Simulation summary

| crystal | space group | system | theory | remark | result |
|---|---|---|---|---|---|
| trigonal ordered MoSe0.5S1.5 | P3m1 | Gd substituting for Mo, site 1a at 0 0 0, in the growth that favours it most | r²SCAN+rVV10 with HSE06 band edges | further charges may be stable | defect formation energy of the 0 charge state for EF at the valence band edge 4.19 eV; defect formation energy of the -1 charge state for EF at the valence band edge 4.27 eV |
| orthorhombic Zn3LaAs3 | Pnma | H interstitial defect, in the growth that favours it most | r²SCAN with HSE06 band edges | - | defect formation energy of the +1 charge state for EF at the valence band edge 1.25 eV; defect formation energy of the 0 charge state for EF at the valence band edge 1.68 eV; defect formation energy of the -1 charge state for EF at the valence band edge 2.13 eV |